DFT results

[r2SCAN+rVV10] Au(111)/NbN(110): spacing = 2.21 Å
[r²SCAN] Fe6Ti5Hf (space group Cmmm, no. 65): mean Bader basin volume (Hf) = 12.8 Å³, mean Bader basin volume (Ti) = 9.5 Å³, mean Bader basin volume (Fe) = 16.2 Å³
[LDA] RuPu (space group Pm-3m, no. 221), (110) surface plane, 7.0-Å-thick slab (remark: doubtful): net magnetic moment = 2.1 μB per atom
[r2SCAN+rVV10] C40H26K2O8 (space group C2/c, no. 15): energy above hull = 146 meV/atom, cohesive energy = 5.47 eV/atom, density = 1.68 g/cm³
[r²SCAN] HfZr2N (space group Cmc21): states at Fermi level with spin-orbit coupling = 0.60 per eV per atom, cohesive energy with spin-orbit coupling = 6.53 eV/atom
[r²SCAN] La6Si7Br3 (space group Pmmn, no. 59): nearest neighbours (Si–Si) = 2.41 Å, nearest neighbours (La–Si) = 3.07 Å, nearest neighbours (La–Br) = 3.16 Å
[r²SCAN] HfScCuS4 (space group Imma, no. 74): energy above hull = 0.0 meV/atom, cohesive energy = 5.38 eV/atom, density = 4.92 g/cm³, formation energy with spin-orbit coupling = -1.654 eV/atom
[r2SCAN+rVV10] MgLaGeBr (space group R-3m, no. 166): electron density of states mass = 1.4 m_e, effective density of conduction states at 300 K = 4.3e+19 per cm³, distance to the next conduction band = 0.24 eV, hole mass = 2.3 m_e, hole density of states mass = 3.8 m_e, effective density of valence states at 300 K = 1.8e+20 per cm³
[r²SCAN] Ti4CoRh (space group P4/mmm): wavelength (dip in reflectance) = 400 nm, reflectance (dip in reflectance) = 49 %
[r²SCAN] Pd2Ca3P4 (space group C2/m, no. 12): elastic constant (C11) = 124 GPa, elastic constant (C12) = 58.4 GPa, elastic constant (C13) = 58.6 GPa, elastic constant (C22) = 174 GPa, elastic constant (C23) = 65.4 GPa, elastic constant (C33) = 143 GPa
[GGA-PBEsol] AuAgK2Se2 (space group P-6m2, no. 187): shear modulus (Hill average) = 16.45 GPa, Young's modulus (Hill average) = 42.64 GPa, elastic constant C11 = 91.11 GPa, elastic constant C12 = 56.13 GPa, elastic constant C13 = 12.67 GPa, elastic constant C33 = 32.50 GPa
[r2SCAN with HSE06 band edges] K2ZrB2O6 (space group R-3m, no. 166), barium on the potassium site (Ba_K) (remark: further charges may be stable): unpaired electrons (charge +1) = 0.00, unpaired electrons (charge 0) = 1
[MACE-MPA-0 (machine-learned potential)] Zn3Al (space group P-6m2): lowest optical phonon at the zone centre (negative if imaginary) = 40.44 cm⁻¹
[r2SCAN+rVV10] CrLiP2O7 (space group P21, no. 4), neutral lithium vacancy defect (Vac_Li), 44-atom supercell: net spin moment of the cell = 11 μB, largest spin moment on one atom = 2.488 μB
[HSE] SmLa3Cs4Se8 (space group R-3m, no. 166) (remark: 4f levels left out): theoretical band gap = 2.8 eV
[r²SCAN] AuY2Ge2 (space group C2/m, no. 12): magnetisation = 0.040 T, spin polarisation at Fermi level = -34 %